Simulation summary

Task: estimate the RPBE result for orthorhombic CuNi (space group Fdd2).
Answer: magnetic moment 0.33 μB per formula unit

Task: estimate the r²SCAN+rVV10 result for tetragonal BiFNiO2 (space group P4mm).
Answer: magnetic moment per formula unit 0.00 μB